{"compound": "Mg30CdZnO32", "space_group": "P4/mmm", "system": "temperature: 300 K", "method": "DFT (r2SCAN)", "phonon frequency below which 50% of the heat is carried for a grain size of 100 nm [cm⁻¹]": 173, "phonon frequency below which 90% of the heat is carried for a grain size of 100 nm [cm⁻¹]": 372}
{"compound": "ZnCoP2O7", "space_group": "P21/c", "system": "at 300 K", "method": "r2SCAN+U", "phonon frequency below which 50% of the heat is carried for a grain size of 100 nm [cm⁻¹]": 69, "phonon frequency below which 90% of the heat is carried for a grain size of 100 nm [cm⁻¹]": 199}
{"compound": "Ba2SiO4", "space_group": "P21/m", "system": "temperature: 300 K", "method": "DFT (r2SCAN)", "phonon frequency below which 50% of the heat is carried for a grain size of 100 nm [cm⁻¹]": 49, "phonon frequency below which 90% of the heat is carried for a grain size of 100 nm [cm⁻¹]": 252}
{"compound": "CrOSe", "space_group": "C2/m", "system": "at 600 K", "method": "DFT (r2SCAN)", "phonon frequency below which 50% of the heat is carried for a grain size of 100 nm [cm⁻¹]": 87, "phonon frequency below which 90% of the heat is carried for a grain size of 100 nm [cm⁻¹]": 236}
{"compound": "SrTiTeO6", "space_group": "P-31c", "system": "temperature: 300 K", "method": "DFT (r2SCAN)", "phonon frequency below which 50% of the heat is carried for a grain size of 100 nm [cm⁻¹]": 75, "phonon frequency below which 90% of the heat is carried for a grain size of 100 nm [cm⁻¹]": 219}
{"compound": "BaSrPdF6", "space_group": "Aea2", "system": "temperature: 300 K", "method": "DFT (r2SCAN)", "phonon frequency below which 50% of the heat is carried for a grain size of 100 nm [cm⁻¹]": 41, "phonon frequency below which 90% of the heat is carried for a grain size of 100 nm [cm⁻¹]": 198}
{"compound": "Sm2SCl4", "space_group": "C2/c", "system": "temperature: 300 K", "method": "DFT (r2SCAN)", "phonon frequency below which 50% of the heat is carried for a grain size of 100 nm [cm⁻¹]": 42, "phonon frequency below which 90% of the heat is carried for a grain size of 100 nm [cm⁻¹]": 135}
{"compound": "MgZrN2", "space_group": "R-3m", "system": "temperature: 300 K", "method": "DFT (r2SCAN)", "phonon frequency below which 50% of the heat is carried for a grain size of 100 nm [cm⁻¹]": 158, "phonon frequency below which 90% of the heat is carried for a grain size of 100 nm [cm⁻¹]": 367}
{"compound": "Ge3SeS2", "space_group": "P21/m", "system": "temperature: 300 K", "method": "r2SCAN+rVV10", "phonon frequency below which 50% of the heat is carried for a grain size of 100 nm [cm⁻¹]": 65, "phonon frequency below which 90% of the heat is carried for a grain size of 100 nm [cm⁻¹]": 109}
{"compound": "CrSnO2", "space_group": "P63/mmc", "system": "at 300 K", "method": "r2SCAN+U", "phonon frequency below which 50% of the heat is carried for a grain size of 100 nm [cm⁻¹]": 179, "phonon frequency below which 90% of the heat is carried for a grain size of 100 nm [cm⁻¹]": 305}
{"compound": "Mg2TiSnO6", "space_group": "R3", "system": "temperature: 300 K", "method": "DFT (r2SCAN)", "phonon frequency below which 50% of the heat is carried for a grain size of 100 nm [cm⁻¹]": 104, "phonon frequency below which 90% of the heat is carried for a grain size of 100 nm [cm⁻¹]": 303}
{"compound": "CaGe(SO4)3", "space_group": "R3c", "system": "temperature: 300 K", "method": "DFT (r2SCAN)", "phonon frequency below which 50% of the heat is carried for a grain size of 100 nm [cm⁻¹]": 54}
{"compound": "CoGa2TiO6", "space_group": "R3", "system": "at 300 K", "method": "r2SCAN+U", "phonon frequency below which 50% of the heat is carried for a grain size of 100 nm [cm⁻¹]": 95, "phonon frequency below which 90% of the heat is carried for a grain size of 100 nm [cm⁻¹]": 223}
{"compound": "Ca3Hf2ZrN6", "space_group": "C2/m", "system": "at 600 K", "method": "DFT (r2SCAN)", "phonon frequency below which 50% of the heat is carried for a grain size of 100 nm [cm⁻¹]": 119, "phonon frequency below which 90% of the heat is carried for a grain size of 100 nm [cm⁻¹]": 372}
{"compound": "Mg2CoV2O8", "space_group": "Cmce", "system": "temperature: 300 K", "method": "r2SCAN+U", "phonon frequency below which 50% of the heat is carried for a grain size of 100 nm [cm⁻¹]": 97, "phonon frequency below which 90% of the heat is carried for a grain size of 100 nm [cm⁻¹]": 246}
{"compound": "Tb3WO6(BO3)", "space_group": "P63", "system": "temperature: 600 K", "method": "DFT (r2SCAN)", "phonon frequency below which 50% of the heat is carried for a grain size of 100 nm [cm⁻¹]": 54, "phonon frequency below which 90% of the heat is carried for a grain size of 100 nm [cm⁻¹]": 289}
{"compound": "YBiV2O8", "space_group": "I-4m2", "system": "temperature: 600 K", "method": "DFT (r2SCAN)", "phonon frequency below which 50% of the heat is carried for a grain size of 100 nm [cm⁻¹]": 63, "phonon frequency below which 90% of the heat is carried for a grain size of 100 nm [cm⁻¹]": 337}
{"compound": "Ba2CaBi2", "space_group": "Cmc21", "system": "temperature: 300 K", "method": "r2SCAN+rVV10", "phonon frequency below which 50% of the heat is carried for a grain size of 100 nm [cm⁻¹]": 31, "phonon frequency below which 90% of the heat is carried for a grain size of 100 nm [cm⁻¹]": 64}
{"compound": "Zn2MnTa2O8", "space_group": "C2/c", "system": "temperature: 300 K", "method": "r2SCAN+U", "phonon frequency below which 50% of the heat is carried for a grain size of 100 nm [cm⁻¹]": 60, "phonon frequency below which 90% of the heat is carried for a grain size of 100 nm [cm⁻¹]": 217}
{"compound": "Ni2TiO4", "space_group": "Fd-3m", "system": "at 600 K", "method": "r2SCAN+U", "phonon frequency below which 50% of the heat is carried for a grain size of 100 nm [cm⁻¹]": 107, "phonon frequency below which 90% of the heat is carried for a grain size of 100 nm [cm⁻¹]": 245}
{"compound": "LiZnPS4", "space_group": "I-4", "system": "temperature: 600 K", "method": "DFT (r2SCAN)", "phonon frequency below which 50% of the heat is carried for a grain size of 100 nm [cm⁻¹]": 50, "phonon frequency below which 90% of the heat is carried for a grain size of 100 nm [cm⁻¹]": 81}
{"compound": "Ca2InRuO6", "space_group": "P21/c", "system": "temperature: 300 K", "method": "DFT (r2SCAN)", "phonon frequency below which 50% of the heat is carried for a grain size of 100 nm [cm⁻¹]": 83, "phonon frequency below which 90% of the heat is carried for a grain size of 100 nm [cm⁻¹]": 231}
{"compound": "YBiTe3", "space_group": "R3m", "system": "temperature: 600 K", "method": "r2SCAN+rVV10", "phonon frequency below which 50% of the heat is carried for a grain size of 100 nm [cm⁻¹]": 34, "phonon frequency below which 90% of the heat is carried for a grain size of 100 nm [cm⁻¹]": 73}
{"compound": "BiCuS", "space_group": "P1", "system": "temperature: 300 K", "method": "DFT (r2SCAN)", "phonon frequency below which 50% of the heat is carried for a grain size of 100 nm [cm⁻¹]": 42, "phonon frequency below which 90% of the heat is carried for a grain size of 100 nm [cm⁻¹]": 149}
{"compound": "La2O2Se", "space_group": "P-3m1", "system": "temperature: 300 K", "method": "DFT (r2SCAN)", "phonon frequency below which 50% of the heat is carried for a grain size of 100 nm [cm⁻¹]": 83, "phonon frequency below which 90% of the heat is carried for a grain size of 100 nm [cm⁻¹]": 133}
{"compound": "Mg14NiVO16", "space_group": "P4/mmm", "system": "temperature: 300 K", "method": "r2SCAN+U", "phonon frequency below which 50% of the heat is carried for a grain size of 100 nm [cm⁻¹]": 178, "phonon frequency below which 90% of the heat is carried for a grain size of 100 nm [cm⁻¹]": 385}
{"compound": "CuPt2F12", "space_group": "P-1", "system": "temperature: 300 K", "method": "r2SCAN+rVV10", "phonon frequency below which 50% of the heat is carried for a grain size of 100 nm [cm⁻¹]": 44, "phonon frequency below which 90% of the heat is carried for a grain size of 100 nm [cm⁻¹]": 150}
{"compound": "Cu6ZrWS8", "space_group": "F-43m", "system": "temperature: 300 K", "method": "DFT (r2SCAN)", "phonon frequency below which 50% of the heat is carried for a grain size of 100 nm [cm⁻¹]": 46, "phonon frequency below which 90% of the heat is carried for a grain size of 100 nm [cm⁻¹]": 68}
{"compound": "Sr2MnSbO6", "space_group": "I4/m", "system": "temperature: 600 K", "method": "r2SCAN+U", "phonon frequency below which 50% of the heat is carried for a grain size of 100 nm [cm⁻¹]": 86, "phonon frequency below which 90% of the heat is carried for a grain size of 100 nm [cm⁻¹]": 397}
{"compound": "Sm2SnS5", "space_group": "Pbam", "system": "at 600 K", "method": "DFT (r2SCAN)", "phonon frequency below which 50% of the heat is carried for a grain size of 100 nm [cm⁻¹]": 70, "phonon frequency below which 90% of the heat is carried for a grain size of 100 nm [cm⁻¹]": 152}
{"compound": "Ca3InN3", "space_group": "Cmcm", "system": "temperature: 600 K", "method": "DFT (r2SCAN)", "phonon frequency below which 50% of the heat is carried for a grain size of 100 nm [cm⁻¹]": 73, "phonon frequency below which 90% of the heat is carried for a grain size of 100 nm [cm⁻¹]": 291}
{"compound": "AgInS2", "space_group": "R-3m", "system": "at 300 K", "method": "DFT (r2SCAN)", "phonon frequency below which 50% of the heat is carried for a grain size of 100 nm [cm⁻¹]": 70, "phonon frequency below which 90% of the heat is carried for a grain size of 100 nm [cm⁻¹]": 192}